r²SCAN shifted to the HSE06 gap + SOC gives K2Tl2Se2S in C2/m a maximum theoretical PV efficiency for a 0.5-micrometer-thick absorber (direct absorption only) of 10.8 %.